r2SCAN+rVV10 gives the Mo(100)/NbC(100) interface a work of separation W_sep of 5.63 J m-2, a shortest interatomic distance across the interface of 2.07 angstrom and a contact potential difference of 0.152 eV.
r2SCAN+rVV10 predicts that the RuSb2(110)/Se(10-10) interface has a work of separation W_sep of 0.81 J m-2, a shortest interatomic distance across the interface of 2.41 angstrom and a potential step due to the interface dipole of 0.09 eV.
r2SCAN+rVV10 gives the HfTe3(001)/GaGeTe(0001) interface (remark: this method failed a lab check: work of separation) a work of separation W_sep of 0.253 J m-2.
r2SCAN+rVV10 gives the MoSe2(0001)/Se(10-10) interface a work of separation W_sep of 0.261 J m-2, a shortest interatomic distance across the interface of 3.32 angstrom and a potential step due to the interface dipole of 0.0545 eV.